Calculated properties

formula & symmetry & system & observed & method & remark & result \\
\hline
ScAlN2 & R3m & -0.5% uniaxial strain along [1-100] & - & DFT (PBE) & doubtful & hole mass (harmonic mean over directions) 2.241 m_e \\
magnesium antimonide (MgSb2) & I4/mcm, no. 140 & - & - & r2SCAN meta-GGA & without LO-TO splitting & top optical phonon 256 cm-1 \\
intermetallic AuAg2In & P-3m1, no. 164 & - & - & PBEsol+D3(BJ) & - & density of states within about 0.2 eV of the Fermi level 0.290 states/eV per atom; mean Fermi velocity 10.20 10⁵ m/s \\
lanthanum zirconium carbide (La2Zr4C5) & R-3m, no. 166 & - & - & r2SCAN meta-GGA & - & density 6.42 g/cm³; energy above competing phases 65 meV/atom; cohesive energy 6.97 eV/atom; states at Fermi level 0.21 per eV per atom \\
B1 potassium iodide & - & - & shear modulus = 6.2 GPa (cubic), Young's modulus = 14 GPa, C11 = 27.6 GPa (NaCl structure, single crystal, 298 K, adiabatic, ultrasonic), C12 = 4.5 GPa (295 K), C44 = 3.69 GPa (rocksalt) & DFT (PBEsol) & - & hole mass (harmonic mean over directions) 0.983 m_e; shear modulus (Hill average) 6.09 GPa; Young's modulus (Hill average) 15.66 GPa; elastic constant C11 29.63 GPa; elastic constant C12 3.46 GPa; elastic constant C44 3.44 GPa \\
H-lanthanum orthoborate & - & - & - & r²SCANh & - & energy of formation -3.36 eV/atom \\
intermetallic Mg2PtCd2 & Pn-3m, no. 224 & - & - & r2SCAN meta-GGA & - & energy of formation -0.34 eV/atom \\
aluminum chloride oxide & Pca21, no. 29 & - & - & r²SCAN+rVV10 & - & calculated band gap 4.77 eV \\
ordered In0.4Ga0.6P & Cm, no. 8 & - & In0.4Ga0.6P (alloy, F-43m): optical gap = 1.85 eV (approximate, 3.5-4 nm film made by ion implantation on GaP(111), optical absorption) & revPBE & - & calculated widest gap near the Fermi level 1.062 eV; calculated gap between filled and empty levels 1.062 eV \\
half-Heusler LiInSi & - & - & - & DFT (PBEsol) & without LO-TO splitting & top optical phonon 293 cm-1 \\
intermetallic Ba6RhBi2 & P-62m, no. 189 & - & - & r²SCAN+rVV10 & - & energy of formation -0.69 eV/atom \\
intermetallic Pa2Co & I4/mcm, no. 140 & - & - & r2SCAN meta-GGA & - & density 14.56 g/cm³; energy above competing phases 21 meV/atom; cohesive energy 5.96 eV/atom; states at Fermi level 1.21 per eV per atom \\